DFT results

MnAlSi in P4/nmm by r2SCAN → shear modulus 81.6 GPa, Young's modulus 204 GPa, Poisson ratio 0.25, density 4.37 g/cm³, hydrostatic bulk modulus 134 GPa, universal anisotropy index 0.49
BaSrTiSe4 in P2_1/m by r2SCAN+rVV10 → nearest neighbours (Ti–Se) 2.36 Å, nearest neighbours (Sr–Se) 3.15 Å, nearest neighbours (Ba–Se) 3.26 Å
Zn(O2)F2 in P2/c by r2SCAN+rVV10 → energy above hull 60 meV/atom, cohesive energy 3.37 eV/atom, density 3.36 g/cm³
ordered ZrI2.5Cl0.5 in Amm2 by r2SCAN+rVV10 shifted to the HSE06 gap → onset of direct absorption at 10 per μm 1.34 eV, efficiency of an ideal solar cell 0.5 μm thick by direct absorption 18.9 %
Zr5Al3N in P6_3/mcm, (11-22) face by the study of adsorption in HSE06 (starting from r2SCAN's structures) → adsorption energy of H by HSE06 -1.237 eV
potassium hexachlororuthenate(IV) (K2RuCl6) in C2/m by r2SCAN+rVV10 → electron effective mass 21.00 electron masses
PtPdZn4 in C2/m, (100) face, film thickness 8.1 Å by r2SCAN → calculated band gap 0.0 eV
La3NOS2 in C2/m by SevenNet-l3i5+D3(BJ) (machine-learned potential) → volume 22 Å³ per atom
Ta8Si5 in C2/c by PBEsol → volume 16 Å³ per atom
molysite (ferric chloride) in R-3, (0001) face, terminated by 3 Cl, with 2 Fe beneath by r2SCAN+U+rVV10 → surface energy 0.1 J/m²
Pt5Ni in Cmmm, (010) face, film thickness 11.6 Å by SevenNet-0 (machine-learned potential) → surface energy 1.5 J/m²
B2 RuAl in Pm-3m by r2SCAN → interband ε2 (0.5 eV) 9.5, interband ε2 (0.75 eV) 2.9, interband ε2 (1 eV) 1.7, interband ε2 (1.25 eV) 1.2, interband ε2 (1.5 eV) 0.85, interband ε2 (2 eV) 1.9
BaAgScF6 in P-31c by r2SCAN → nearest neighbours (Sc–F) 2.02 Å, nearest neighbours (Ag–F) 2.45 Å, nearest neighbours (Ba–F) 2.62 Å
Cs3YF6 in I4/mmm by r2SCAN with spin–orbit coupling → valence spin splitting 0.00 meV, valence spin splitting coefficient α 0.00 eV Å, conduction spin splitting 0.00 meV, conduction spin splitting coefficient α 0.00 eV Å
Ag2SnCl6 in P-31m by HSE06 → calculated least direct gap 2.12 eV, calculated band gap with spin-orbit coupling 1.63 eV
Ag2RhV2S6 in P-1 by r2SCAN → energy above hull 21 meV/atom, cohesive energy 4.22 eV/atom, density 4.64 g/cm³
Ir3Rh2 in I4/mmm, Mn substituting for Rh, 1 in 10 by MACE-MPA-0 (machine-learned potential) → substitution energy -0.4 eV
LaCoB3O7 in Cmme, T = 300 K by r2SCAN+U → lattice thermal conductivity (a) 9.7 W/(m K), lattice thermal conductivity (b) 10 W/(m K), lattice thermal conductivity (c) 9.2 W/(m K)
Sr3S2Se in P-3m1 by PET-OMat-S (machine-learned potential) → lowest optical phonon at the zone centre (negative if imaginary) 79.00 cm⁻¹
Ru3CuAl6 in C2, copper-site manganese (Mn(Cu)), site fraction 1/4 by PBEsol → density of states within about 0.4 eV of the Fermi level 0.375 states/eV per atom
infinite-layer nickelate GdNiO2 by PBEsol (remark: without LO-TO splitting) → highest zone-center phonon 612 cm⁻¹
Sc4SSe3Te2 in R3m by r2SCAN (remark: doubtful: it includes the strain energy of another functional's geometry) → formation energy -1.8 eV per atom
TaSn2 in Fddd, Sn 3d XPS peak, reference: white tin, in space group 141 by r2SCAN → binding energy from the Fermi level 484.72 eV, binding energy shift -0.18 eV, initial state part of the shift -0.27 eV, screening part of the shift 0.09 eV
Sc6IrAl5 in Cmmm by r2SCAN → plasma frequency 1.94 eV, rms Fermi velocity 2.88 ×10⁵ m/s, resistivity times mean free path 39.4 ×10⁻¹⁶ Ω m², lowest plasma frequency 1.82 eV, highest plasma frequency 2.02 eV, resistivity times mean free path along best axis 37.1 ×10⁻¹⁶ Ω m²
Ba8RhAu2 in C2/m by r2SCAN+rVV10 → cohesive energy 3.17 eV/atom, density 4.88 g/cm³
CsCo2RhCl8 in R-3 by r2SCAN+U+rVV10 → volume 25 Å³ per atom
RuZn4 in I4/m, zinc-site aluminum (Al(Zn)), site fraction 1/20 by BEEF-vdW → density of states within about 0.4 eV of the Fermi level 0.387 states/eV per atom
BaPt2ZnIn in I-4m2 by r2SCAN → mean Bader basin volume (Ba) 24.8 Å³, mean Bader basin volume (Pt) 26.9 Å³, mean Bader basin volume (Zn) 15.5 Å³, mean Bader basin volume (In) 19.2 Å³
IrTe2/BP(110) by r2SCAN with HSE06 band edges (remark: this method failed its lab check) → electron barrier 1.18 eV, hole barrier 0.77 eV
cubic GeTe(110) deposited on LaInO3(001) by r2SCAN+rVV10 with HSE06 band edges → valence offset (film less substrate) 3.09 eV
SrGaSn in P6_3/mmc, electron transport by r2SCAN with spin–orbit coupling (remark: The undoped crystal's own electrons and holes change the coefficient by 10 μV/K or more up to 10²¹ per cm³ at 300 K, up to 10²¹ at 600 K and up to 10²¹ at 900 K, and the second set's often at heavier doping and lower temperature too. Those values hang on the overlap, and on giving electrons and holes the same relaxation time. r2SCAN can close a real gap. HSE06 gives these bands no gap) → Seebeck coefficient at 900 K (doping 1e+18 per cm³) -35 μV/K, Seebeck coefficient at 900 K (doping 1e+19 per cm³) -35 μV/K, Seebeck coefficient at 900 K (doping 1e+20 per cm³) -37 μV/K, Seebeck coefficient at 900 K (doping 1e+21 per cm³) -44 μV/K
cobalt monosilicide (CoSi) in Pnma by PBEsol → density of states within about 0.4 eV of the Fermi level 0.551 states/eV per atom